Computed values

formula	symmetry	system	functional	largest Ge–ligand distance in the first coordination shell [angstrom]	relative change in the (100) interplanar spacing [%]
monoclinic As1 Cd1 Ge1 Sb1	Cc	+2% equibiaxial strain in (100)	DFT-PBEsol	2.667	-1.322